Calculated properties

Calculations on LaTi$_2$BiO$_6$ (R32) with CHGNet 0.3.0 (machine-learned potential) yield a unit-cell volume (hexagonal axes) of 374.1 Å³, a number of formula units Z of 3 and a volume per atom of 12.47 Å³.
Calculations on Mg$_3$BeSTe$_3$ (R3m) with TM yield a unit cell volume (hexagonal axes) of 654.2 Å³ and a number of atoms in the cell of 24.
Calculations on BaY$_2$Se$_4$ (Pnma) with DFT-r2SCAN yield a unit cell volume (28 atoms) of 815.9 Å³.
Calculations on Zn$_3$Sb$_2$O$_8$ (P2$_1$/c) with DFT-PBEsol yield a conventional cell volume (26 atoms) of 347.6 Å³.
With DFT-PBE, we obtain for Sc$_3$Ti(BO$_3$)$_4$ (R32) a unit cell volume (hexagonal axes) of 616.8 Å³ and a number of formula units Z of 3.
With SevenNet-l3i5 (machine-learned potential), we obtain for BaScGa (P4/nmm) (remark: doubtful: it relaxed to a cell whose proportions differ from the given one's by over 8%) a unit cell volume (6 atoms) of 194.8 Å³ and a volume per atom of 32.46 Å³.
Calculations on GeBiSbSe$_4$ (R3m) with rev-vdW-DF2 yield a unit-cell volume (hexagonal axes, Z = 3) of 559.1 Å³ and a volume per atom of 26.63 Å³.
Calculations on LaYCu$_2$O$_4$ (P-3m1) with DFT-r2SCAN yield a unit cell volume of 133.8 Å³, a number of atoms in the cell of 8 and a volume per atom of 16.73 Å³.
Calculations on CaLa$_{15}$ThIr$_{15}$O$_{48}$ (P1) with r2SCANh yield a unit cell volume (80 atoms) of 1019 Å³.
Calculations on Ga$_2$Al$_2$N$_3$Sb (Cmm2) with DFT-PBEsol yield a volume of the conventional unit cell (Z = 2) of 231.9 Å³.
With r2SCAN+rVV10, we obtain for Gd$_4$O$_4$Se$_3$ (Amm2) a volume of the conventional unit cell of 404.8 Å³ and a number of atoms in the cell of 22.
Calculations on Pb$_5$Te$_2$ (R-3m) with DFT-r2SCAN yield a unit cell volume (hexagonal axes) of 753.7 Å³ and a number of atoms in the cell of 21.
With r2SCAN+rVV10, we obtain for RaCdBiP (P4/nmm) a cell volume (Z = 2) of 245.5 Å³.
Calculations on PdIn5 (Pmma) with DFT-r2SCAN yield a unit cell volume (Z = 2) of 281.5 Å³.
Calculations on Hf2Pb (I4/mmm) with r2SCAN+rVV10 yield a unit cell volume (Z = 2) of 132.8 Å³.
Calculations on In6AlGaN8 (Cm) with DFT-PBEsol yield a cell volume V (32 atoms) of 455.2 Å³ and a volume per atom of 14.22 Å³.